According to v2-sregTM, Mn2PtNi9 [P4/mmm] (remark: another spin order may be lower) has a net magnetisation per formula unit of 13.05 μB.